Computed values

crystal & space group & functional & result \\
\hline
FeSnAs & P$\bar{3}$m1 & r²SCAN+rVV10 & unit cell volume (Z = 26) 1515 Å³ \\
TiHfCN & P4/mmm & PET-OMat-S (machine-learned potential) & unit cell volume 44.22 Å³; number of atoms in the cell 4 \\
B2 ScPt & - & revPBE & unit cell volume 36.68 Å³; number of formula units Z 1 \\
CsLiNiF$_{6}$ & F$\bar{4}$3m & MACE-MPA-0 (machine-learned potential) & unit cell volume 664.3 Å³; number of formula units Z 4; volume per atom 18.45 Å³ \\
Ba$_{3}$Zr$_{2}$S$_{4}$Te$_{3}$ & I4mm & MACE-MPA-0 (machine-learned potential) & unit cell volume (24 atoms) 776.0 Å³; volume per atom 32.33 Å³ \\
Ge$_{7}$C & P$\bar{4}$3m & GFN1-xTB (tight binding) & unit cell volume (8 atoms) 170.1 Å³ \\
InAl3Te4 & P63mc & rVV10 & unit cell volume 531.4 Å³; number of formula units Z 2; volume per atom 33.21 Å³ \\
alpha-MgCl2 & R-3m & LDA & unit cell volume (hexagonal axes, 9 atoms) 188.3 Å³; volume per atom 20.93 Å³ \\